Computed values

r²SCAN run on KNbSe3 [R3m, #160] finished: unit cell volume (hexagonal axes) = 414.9 Å³, number of formula units Z = 3
r²SCAN run on NdCd [Pm-3m] finished: volume of the unit cell (2 atoms) = 56.72 Å³
GGA-PBE run on MgPt7Ag [P312, #149] finished: unit cell volume (9 atoms) = 142.0 Å³, volume per atom = 15.78 Å³
GGA-PBEsol run on ordered MoIn0.5Ga0.5O3 [Pm, #6] finished: volume of the unit cell = 129.3 Å³, number of atoms in the cell = 10
PET-OMAD-S (machine-learned potential) run on InSn3 [P63/mmc, #194] finished: volume of the conventional unit cell = 208.9 Å³, number of formula units Z = 2, volume per atom = 26.12 Å³
r²SCAN run on Ba3Mg2Ga2 [Pbcm] finished: unit cell volume (28 atoms) = 958.4 Å³
BEEF-vdW run on cadmium tetraphosphide [P21/c, #14] finished: unit-cell volume (10 atoms) = 213.4 Å³
r²SCAN+rVV10 run on BaSrZnP2 [Cmc21, #36] finished: conventional cell volume (Z = 4) = 530.4 Å³
GGA-PBEsol run on ordered Mg0.25Cd0.25Zn0.5Te [Cm, #8] finished: volume of the unit cell (16 atoms) = 493.3 Å³
r²SCAN+rVV10 run on copper bismuth oxide [I422, #97] finished: unit cell volume (Z = 4) = 423.9 Å³
r²SCAN run on rhombohedral FeF3 [R-3c] (remark: not the ground state) finished: unit cell volume (hexagonal axes) = 299.1 Å³, number of formula units Z = 6
GGA-PBEsol run on ZrTi2SiO8 [Cmmm, #65] finished: unit cell volume = 246.2 Å³, number of atoms in the cell = 24
HSE run on Mg3Mn2HgTe6 [P3m1, #156] (remark: not the ground state) finished: unit cell volume = 404.8 Å³, number of formula units Z = 1, volume per atom = 33.74 Å³
r²SCAN run on PbSnS2 [Pmmn, #59] finished: unit cell volume = 210.5 Å³, number of atoms in the cell = 8
r²SCAN run on NaBa2AlO4 [P213] finished: cell volume V (Z = 4) = 528.3 Å³
r²SCAN run on Fe4Co5 [I4/mmm, #139] finished: volume of the unit cell (18 atoms) = 204.1 Å³